Computed values

We ran PBE on La2 Mo1 N4 Ti1 (P-6m2) and found that its unit-cell volume (8 atoms) is 104.3 Å³.
We ran r2SCAN on hcp scandium (P6<sub>3</sub>/mmc) and found that its conventional cell volume is 49.82 Å³ and its number of atoms in the cell is 2.
When Cu5 Pt4 (I4/mmm) is calculated with r2SCAN, the volume of the conventional unit cell is 238.5 Å³ and the number of atoms in the cell is 18.
When rock salt holmium monoarsenide is calculated with PBE, the volume of the conventional unit cell is 198.2 Å³ and the number of atoms in the cell is 8.
When Cs3AuC4N4 (R3c) is calculated with r2SCAN, the cell volume V (hexagonal axes) is 1827 Å³ and the number of atoms in the cell is 72.
We ran MACE-MPA-0 (machine-learned potential) on barium manganese arsenide (I4/mmm) and found that its unit cell volume (Z = 2) is 204.8 Å³ and its volume per atom is 20.48 Å³.
We ran rSCAN on Ag1 Hf1 Pd1 (I4mm) and found that its unit-cell volume is 104.8 Å³ and its number of formula units Z is 2.
We ran LDA on In2AlN3 (Immm) and found that its volume of the unit cell is 132.8 Å³, its number of atoms in the cell is 12 and its volume per atom is 11.07 Å³.
We ran r2SCAN on As1 At3 Ba1 Ra2 (Pmmm) and found that its unit cell volume is 365.5 Å³, its number of atoms in the cell is 7 and its volume per atom is 52.22 Å³.
When Ba2 O5 Sc2 (Ima2) is calculated with PBE0, the volume of the conventional unit cell is 583.9 Å³ and the number of atoms in the cell is 36.
We ran r2SCAN on As1 Li1 Mg1 Pt1 (F-43m) and found that its volume of the unit cell is 244.0 Å³ and its number of atoms in the cell is 16.
When Mg2 S3 Se1 Sn2 (R-3m) is calculated with r2SCAN, the unit cell volume (hexagonal axes) is 522.5 Å³ and the number of formula units Z is 3.
When Fe1 Mn2 (I4/mmm) is calculated with r2SCAN, the unit cell volume is 82.08 Å³, the number of formula units Z is 2 and the volume per atom is 13.68 Å³.
We ran MACE-MPA-0 (machine-learned potential) on Ge2 Mo1 Ni1 Pd2 (P-4m2) and found that its conventional cell volume is 90.22 Å³ and its number of formula units Z is 1.
We ran SCAN on B1 zirconium(III) nitride and found that its unit cell volume is 96.25 Å³, its number of formula units Z is 4 and its volume per atom is 12.03 Å³.
We ran PBEsol on O8 Pb1 Ru3 (Cmmm) and found that its unit cell volume (Z = 2) is 277.1 Å³.
When Zn2AlBiO6 (R3) is calculated with MACE-MPA-0 (machine-learned potential), the unit cell volume (hexagonal axes, Z = 3) is 339.7 Å³.
When PbSiCSn (R3m) is calculated with rVV10, the unit cell volume (hexagonal axes) is 248.7 Å³ and the number of formula units Z is 3.
When Au2 Se3 Si1 (Cmc2<sub>1</sub>) is calculated with SCAN, the unit cell volume is 633.6 Å³ and the number of formula units Z is 4.
We ran GFN1-xTB (tight binding) on Al2 B1 In1 P4 (P3m1) and found that its volume of the conventional unit cell is 162.2 Å³ and its number of formula units Z is 1.
We ran r2SCAN on Al2 Ge3 Zr5 (R-3m) and found that its conventional cell volume (hexagonal axes, Z = 3) is 642.6 Å³.
When Fe1 Pb2 (Fmmm) is calculated with r2SCAN (remark: doubtful: the cell isn't fully relaxed), the unit cell volume is 541.7 Å³ and the number of atoms in the cell is 24.
When Al1 Ga2 P3 (P3m1) is calculated with LDA, the conventional cell volume is 120.5 Å³ and the number of atoms in the cell is 6.
We ran r2SCAN on Bi1 In5 P2 Sb2 (R3m) and found that its cell volume V (hexagonal axes) is 955.3 Å³ and its number of atoms in the cell is 30.